LiI (P63/mmc)
functional: PBEsol+D3(BJ)
unit-cell volume: 96.38 Å³
number of formula units Z: 2

trigonal TaAsCl (P3̄m1)
functional: PBE+D3(BJ)
cell volume: 225.3 Å³
number of atoms in the cell: 12

RbCuS (P63/mmc)
functional: vdW-DF2
conventional cell volume: 154.4 Å³
number of atoms in the cell: 6

tetragonal indium tin selenide (In₄SnSe₈) (P4̄)
functional: r2SCAN+rVV10
conventional cell volume: 381.2 Å³
number of formula units Z: 1
volume per atom: 29.32 Å³

tetragonal LiBePO₄ (I4̄)
functional: r2SCAN0
cell volume V: 135.8 Å³
number of formula units Z: 2

monoclinic TaGa intermetallic (P2₁/m)
functional: PBEsol
unit cell volume (4 atoms): 63.85 Å³
volume per atom: 15.96 Å³

monoclinic Li₁₀Ge₅IrO₁₈ (P2/c)
functional: r2SCAN
unit cell volume (68 atoms): 615.4 Å³
volume per atom: 9.050 Å³

Pb5SiC2 (R3m)
functional: PBEsol
conventional cell volume (hexagonal axes, Z = 3): 593.8 Å³
volume per atom: 24.74 Å³

cubic magnesium aluminum oxide (Mg₆AlO₈) (Fm3̄m)
functional: r2SCAN
conventional cell volume (60 atoms): 583.2 Å³

cinnabar-type HgSe
functional: SCAN
volume of the conventional unit cell: 168.2 Å³
number of atoms in the cell: 6

CrSe (P63/mmc)
functional: HSE06
remark: not the ground state
unit cell volume: 77.02 Å³
number of formula units Z: 2
volume per atom: 19.25 Å³

orthorhombic platinum nickel germanide (PtNiGe₂) (Pmn2₁)
functional: PBE
cell volume: 123.1 Å³
number of atoms in the cell: 8
volume per atom: 15.39 Å³